| Formula | Space group | Case | expt. | Functional | Magnetic moment [Bohr magnetons per atom] |
|---|---|---|---|---|---|
| Fe2NiIr | Pmmm | - | - | DFT (r2SCAN) | 0.0 |
| cubic Lu3GaC | Pm-3m | - | - | DFT-PBEsol | 0.0 |
| cubic MgNiPtZn | F-43m | on the lattice of MgIrPtZn | - | PBEsol+SOC | 0.0 |
| triclinic Lu2V2O7 | P-1 | - | Lu2V2O7 (pyrochlore, Fd-3m): saturation moment per atom = 0.169 μB (4.2 K) | r2SCAN+U | 0.2 |